Simulation summary

When Li$_{5}$SbS$_{4}$ (R$\bar{3}$m, #166) is calculated with r2SCAN, the magnetic moment is 0.00 μB per formula unit. When O′3-type Na$_{3}$Co$_{2}$SbO$_{6}$ is calculated with r2SCAN+U (remark: the magnetic order is undecided), the magnetic moment is 6.0 μB per formula unit. When Sr2ZnWO6 (P21/c) is calculated with r2SCANh, the magnetic moment is 0.00 μB per formula unit. We ran r2SCAN on Sm$_{2}$Ir$_{2}$Cd (Immm, #71) (remark: 4f moments left out) and found that its magnetic moment is 0.00 μB per formula unit. We ran r2SCAN on FeMo$_{3}$S$_{8}$ (Pm, #6) (remark: the magnetic order is undecided) and found that its magnetic moment is 0.00 μB per formula unit. We ran r2SCAN+U on KMo2O2(PO4)(P2O7) (C2/c) and found that its magnetic moment is 2.00 μB per formula unit. When AgCd$_{2}$AlS$_{4}$ (Pmn2$_{1}$, #31) is calculated with r2SCAN, the magnetic moment is 0.00 μB per formula unit. When Ba$_{2}$MnN$_{3}$ (P$\bar{1}$, #2) is calculated with HSE06, the magnetic moment is 0.00 μB per formula unit. We ran revTPSS on Hf2Ti3N4 (P-3m1) and found that its magnetic moment is 0.00 μB per formula unit. When CrMoB$_{4}$ (Immm, #71) is calculated with rSCAN (remark: another spin order may be lower), the magnetic moment is 2.04 μB per formula unit. We ran HSE06+D3 on HgCd$_{4}$Te$_{5}$ (R3m, #160) and found that its magnetic moment is 0.00 μB per formula unit. When Cs$_{3}$HgH$_{4}$F (I4/mcm, #140) is calculated with r2SCAN+rVV10, the magnetic moment is 0.00 μB per formula unit. When MgCdSe$_{2}$ (Pmc2$_{1}$, #26) is calculated with r2SCAN+rVV10, the magnetic moment is 0.00 μB per formula unit. We ran r2SCAN+rVV10 on AlSb$_{2}$S$_{4}$Cl (C2/m, #12) and found that its magnetic moment is 0.00 μB per formula unit. We ran r2SCAN+rVV10 on Y$_{2}$Si$_{3}$ (Amm2, #38) and found that its magnetic moment is 0.00 μB per formula unit. We ran HSE06 on thortveitite-type indium pyrosilicate and found that its magnetic moment is 0.00 μB per formula unit. When Ti$_{6}$O (P$\bar{3}$1m, #162) is calculated with r2SCAN, the magnetic moment is 0.00 μB per formula unit. When VF$_{2}$ (vanadium difluoride) (P4$_{2}$/mnm, #136) is calculated with HSE06 (remark: other calculations of this phase find no net moment), the magnetic moment is 3.0 μB per formula unit. We ran r2SCAN on Mg2SiO4 (I4/mmm) and found that its magnetic moment is 0.00 μB per formula unit. When Cd$_{2}$InSn (P4/mmm, #123) is calculated with r2SCAN, the magnetic moment is 0.00 μB per formula unit. We ran r2SCAN on PbMg39O40 (C2/m) and found that its magnetic moment is 0.00 μB per formula unit. When Hg$_{2}$CdZnSeS$_{3}$ (P2$_{1}$, #4) is calculated with r2SCAN+rVV10, the magnetic moment is 0.00 μB per formula unit. When SrNi$_{2}$P$_{2}$ (P4/mmm, #123) is calculated with r2SCAN (remark: the magnetic order is undecided), the magnetic moment is 0.46 μB per formula unit. When L12-ordered CoNi$_{3}$ is calculated with r2SCAN, the magnetic moment is 4.14 μB per formula unit.